Calculated properties

Mg3BeAs2O [No. 123] by AM05 → unit-cell volume (7 atoms) 129.9 Å³, volume per atom 18.56 Å³
LiMnCoSb [F-43m] by r²SCAN → cell volume (16 atoms) 219.5 Å³
Fe2P2O7 [C2/m] by r²SCAN → cell volume (Z = 2) 240.4 Å³
Mn5ZnO8 [No. 216] by MACE-MPA-0 (machine-learned potential) → conventional cell volume 650.0 Å³, number of formula units Z 4, volume per atom 11.61 Å³
CaY3Bi4 [No. 13] by MACE-MPA-0 (machine-learned potential) → volume of the unit cell (Z = 2) 521.8 Å³
hexagonal antiperovskite Ba3NBi by rev-vdW-DF2 → unit cell volume (10 atoms) 352.0 Å³
cubic BaF2 [Fm-3m] by GGA-PBEsol → unit cell volume 234.4 Å³, number of formula units Z 4
SiC [No. 156] by GGA-PBEsol → volume of the conventional unit cell (Z = 5) 103.9 Å³, volume per atom 10.39 Å³
cubic ZrB by GGA-PBE → cell volume V 117.9 Å³, number of atoms in the cell 8, volume per atom 14.74 Å³
PrPd2Si2 [No. 139] by GGA-PBE → volume of the unit cell 181.3 Å³, number of atoms in the cell 10
Li2Mg2In [No. 166] by r²SCAN → volume of the unit cell (hexagonal axes, Z = 6) 587.1 Å³
CuAlTe2 [No. 43] by GGA-PBEsol → unit cell volume 861.1 Å³, number of atoms in the cell 32
Sr4As2O [No. 107] by r²SCAN → conventional cell volume (Z = 2) 386.0 Å³, volume per atom 27.57 Å³
Ra2BaI6 [No. 164] by r2SCAN+rVV10 → cell volume 438.4 Å³, number of atoms in the cell 9
Cr2N [No. 136] by GGA-PBEsol → unit cell volume (Z = 2) 57.06 Å³, volume per atom 9.510 Å³
Nb7Ge [No. 200] by PET-OMat-S (machine-learned potential) → volume of the unit cell (Z = 1) 145.0 Å³